DFT results

When Sc3WN5 (space group Pnma, #62) is calculated with DFT (r2SCAN), the calculated density is 6.00 g/cm^3 and the E_coh per atom is 6.21 eV atom⁻¹.